Calculations on a Zr5Ge3 (0001) [P63/mcm]/La2GeI2 (0001) [R-3m] stack with r2SCAN+rVV10 yield a shortest interatomic distance across the interface of 3.11 Å and an interface dipole Δ of -1.58 eV.